Calculated properties

1. Nb3VSe10 (P1): PBEsol mean separation ⟨d⟩ between vanadium and its 6 closest neighbors 2.452 Å